Computed values

When trigonal Cd4Zn2Se5Te [P3m1, trigonal] is calculated with DFT (r2SCAN), the mean atomic volume is 28 Å³/atom.
We ran HSE06+SOC on holes in half-Heusler LiZnAs and found that its (PF/τ)_max (300 K, abs(S) ≥ 100 μV/K) is 6.6 ×10¹⁰ W/(m K² s), its (PF/τ)_max (600 K, abs(S) ≥ 100 μV/K) is 27 ×10¹⁰ W/(m K² s) and its (PF/τ)_max (900 K, abs(S) ≥ 100 μV/K) is 58 ×10¹⁰ W/(m K² s).
When monoclinic Mg3Be2CdTe6 [Cm, monoclinic] is calculated with PET-OMat-S (machine-learned potential), the K_0 is 39 GPa.
We ran hybrid DFT (HSE06) on SrCaCrF7 [Pnma] and found that its computed min. direct gap is 5.94 eV.
We ran DFT (r2SCAN) on monoclinic Y8As3S4 [C2/m, monoclinic] and found that its mean atomic volume is 24 Å³/atom.
We ran DFT (r2SCAN) on Y4V5Ni3 [R-3m] and found that its maximum magnetic moment on an individual atom is 2.05 Bohr magnetons, its μ_0M_s is 0.08 T and its magnitude of the spin polarization at the Fermi level is 14 %.
We ran DFT (r2SCAN) on CsRbCl2F2 [I4mm] and found that its computed min. direct gap is 3.48 eV.
We ran DFT (r2SCAN) on orthorhombic Ag2HgF4 [Imma, orthorhombic] and found that its computed min. direct gap is 0.40 eV and its bandgap calculated with spin–orbit coupling (SOC) is 0.35 eV.
When BaSr [P21/m] is calculated with DFT (r2SCAN) (remark: metallic, and in good metals electrons carry most of the heat), the Pugh's ratio B/G is 1.51, the compressional wave velocity is 2.47 km s⁻¹, the transverse speed of sound is 1.46 km s⁻¹, the mean sound velocity v_m is 1.62 km s⁻¹, the Debye temperature is 122 K and the κ_ph,min is 0.19 W m⁻¹ K⁻¹.
When tetragonal BaYIn2 [P4/mmm, tetragonal] is calculated with r²SCAN+SOC (remark: doubtful: it includes the strain energy of another functional's geometry), the heat of formation is -0.6 eV/atom.
We ran DFT-PBEsol on RbPN2 [Fd-3m] and found that its Voigt–Reuss–Hill shear modulus is 115.2 GPa, its polycrystalline Young's modulus (Hill) is 283.6 GPa, its single-crystal elastic constant C11 is 266.4 GPa, its single-crystal elastic constant C12 is 129.7 GPa and its single-crystal elastic constant C44 is 163.5 GPa.
We ran r²SCAN+rVV10 on rhombohedral Nb4MoS10 [R3m, rhombohedral] and found that its elastic modulus c11 is 190 GPa, its elastic modulus c12 is 71.1 GPa, its elastic modulus c13 is 9.9 GPa, its elastic modulus c33 is 48.3 GPa, its elastic modulus c44 is 11.8 GPa and its elastic modulus c14 is -2.6 GPa.
We ran r²SCAN+SOC on rhombohedral Rh3Cu2 [R-3m, rhombohedral] and found that its average DOS within approximately ±0.2 eV of the Fermi level is 1.032 states/eV per atom.
When a neutral Ir-on-Na antisite in cubic NaRaIrH6 [F-43m, cubic] (supercell of 36 atoms) is calculated with PBEsol+SOC (remark: doubtful: the moment doesn't fit the electron count, so bands are partly filled on this k-mesh), the total spin moment m_s of the cell is 1.883 Bohr magnetons, the largest local spin magnetic moment μ_spin is 1.587 Bohr magnetons and the maximum absolute m_orb over all atomic sites is 1.948 Bohr magnetons.
We ran DFT (r2SCAN) on tetragonal Ta3ReRu [P4/mmm, tetragonal] and found that its density of states at the Fermi energy is 0.57 per eV per atom.
We ran DFT (r2SCAN) on orthorhombic La3Zn2Ga [Cmmm, orthorhombic] and found that its principal EFG component V_zz at the Zn site is -0.38 ×10²¹ V/m², its EFG asymmetry parameter η at the Zn site is 0.25, its absolute value of eQV_zz/h at the zinc nucleus is 1.11 MHz, its highest NQR transition frequency for Zn is 0.330 MHz, its principal EFG component V_zz at the Ga site is -1.60 ×10²¹ V/m² and its EFG asymmetry parameter η at the Ga site is 0.61.